First-principles data

Crystal  Symmetry  Method  Unit-cell volume (6 atoms) [Å³]  Volume per atom [Å³]
PtSnS$_{2}$Se$_{2}$  P2/m  DFT (LDA)  128.3  21.38